Calculations on Ni2Mg3CuO6 [No. 12] with r2SCAN+U yield a net moment of 0.0 μB/atom.
With MEAM (force field), we obtain for Cu [Fm-3m] a shear modulus (Hill average) of 51.51 GPa, a Young's modulus (Hill average) of 137.9 GPa, an elastic constant C11 of 176.4 GPa, an elastic constant C12 of 125.2 GPa, an elastic constant C44 of 82.06 GPa and a Poisson's ratio (Hill average) of 0.339. In experiments on it, the shear modulus is 48 GPa (polycrystal, 293 K), the Young's modulus is 124 GPa (fcc), the C11 is 168.3 GPa (fcc), the C12 is 121 GPa (fcc, single crystal), the C44 is 75.3 GPa (cubic, single crystal, 298 K, adiabatic) and the Poisson's ratio is 0.35 (fcc, 293 K).
Calculations on MgBa [No. 221] with DFT (r2SCAN) yield a computed band gap of 0.0 eV.
Calculations on C2N2S2 [C2/c] with r2SCAN+D4 yield an energy of formation of 0.5 eV/atom.
Calculations on YAgS2 [R-3m] with DFT (PBEsol) yield a density of 5.32 g/cm³.
Calculations on AgKTe2 [No. 127] with DFT (r2SCAN) yield an energy of formation of -0.5 eV/atom.
With DFT (r2SCAN), we obtain for AgZnVO4 [I-4] a density of 4.55 g/cm³ and a cohesive energy of 4.70 eV/atom.
With DFT (r2SCAN), we obtain for InCdMgLi [No. 31] a density of 5.27 g/cm³, an energy above competing phases of 9 meV/atom, a cohesive energy of 1.92 eV/atom and a states at Fermi level of 0.23 per eV per atom.
Calculations on GaOBr [Pmmn] with hybrid DFT (HSE06) yield a computed band gap of 3.9 eV.
Calculations on lanthanum oxycarbonate [No. 8] with r2SCAN+rVV10 yield a volume of 14 Å³/atom.
Calculations on pyrite-type platinum pernitride with DFT (r2SCAN) yield a net moment of 0.0 μB/atom.
Calculations on TiFe3KO7 [No. 149] with r2SCAN+U yield a computed least direct gap of 2.84 eV.